Calculated properties

NdCu2Al5 (Immm) was studied in DFT-r2SCAN, where its r²SCAN adhesion energy per unit area on magnesium (0001) equals 1.28 J/m^2, its r2SCAN interface energy with Mg(0001) equals 0.39 J/m^2 and its adhesion-to-cohesion ratio for contact with magnesium (0001) at the r²SCAN level equals 1.048.